Q: What does DFT-r2SCAN give for trigonal Be₁₃MgTe₁₄ (No. 143)?
A: The volume is 23.4 Å³/atom.

Task: estimate the r2SCAN+U result for monoclinic As₂CsMnNaO₆ (No. 14).
Answer: shear modulus 8 GPa and Young's modulus 23 GPa

Q: What does HSE06 with spin–orbit coupling give for conduction-band electrons in trigonal CaO₆PtTe (No. 149)?
A: The Seebeck coefficient at 900 K (doping 1e+18 per cm³) is -793 μV/K, the Seebeck coefficient at 900 K (doping 1e+19 per cm³) is -595 μV/K, the Seebeck coefficient at 900 K (doping 1e+20 per cm³) is -398 μV/K and the Seebeck coefficient at 900 K (doping 1e+21 per cm³) is -206 μV/K.

Q: What does r2SCAN+U give for AgFe(SeO4)2 (C2/m) (at 300 K)?
A: The lattice thermal conductivity (a) is 1.0 W/(m K) and the lattice thermal conductivity (c) is 0.83 W/(m K).

Q: What does DFT-r2SCAN give for orthorhombic Ag₅SrZn₇ (No. 44)?
A: The interband ε2 (3 eV) is 5.2 and the interband ε2 (5 eV) is 4.3.

Task: estimate the r2SCAN+rVV10 with HSE06 band edges result for the Gd₂Sn₂O₇ (110)/LiAlSi (110) heterojunction (remark: 4f levels left out).
Answer: valence offset (film less substrate) -3.96 eV and conduction offset (film less substrate) 0.14 eV

Task: estimate the r2SCAN+rVV10 result for rhombohedral AgAsSe₂ (No. 148).
Answer: theoretical band gap 1.11 eV
Experiment gives AgAsSe2 (rocksalt (B1), Fm-3m) a band gap of 0.9 eV.

Q: What does DFT-PBEsol give for cubic BCGa₂Sc₆ (No. 225)?
A: The magnetic moment is 0.00 μB/atom.